* cesium copper fluoride (Cs₃CuF₇) [P4/mbm, No. 127]: r²SCAN energy above the hull (EAH) 2 meV/atom, cohesive energy (E_coh) 3.45 eV/atom, N(EF) 0.53 per eV per atom, unrenormalised electronic heat capacity coefficient 13.8 mJ/(mol K²), mass per unit volume 4.63 g/cc
* lithium nickel palladium hydride (Li₂NiPdH₆) [Fm3̄m, No. 225]: r²SCAN energy above the hull (EAH) 7 meV/atom, cohesive energy (E_coh) 2.89 eV/atom, N(EF) 0.12 per eV per atom, unrenormalised electronic heat capacity coefficient 2.8 mJ/(mol K²), mass per unit volume 4.08 g/cc
* nickel titanium sulfide (NiTi₂S₄) [C2/m, No. 12]: r²SCAN energy above the hull (EAH) 8 meV/atom, cohesive energy (E_coh) 5.03 eV/atom, N(EF) 0.32 per eV per atom, unrenormalised electronic heat capacity coefficient 5.25 mJ/(mol K²), mass per unit volume 4.12 g/cc
* MnRh5Zn4 [P4/mmm]: r²SCAN energy above the hull (EAH) 6 meV/atom, cohesive energy (E_coh) 4.07 eV/atom, N(EF) 0.54 per eV per atom, unrenormalised electronic heat capacity coefficient 12.8 mJ/(mol K²), mass per unit volume 10.3 g/cc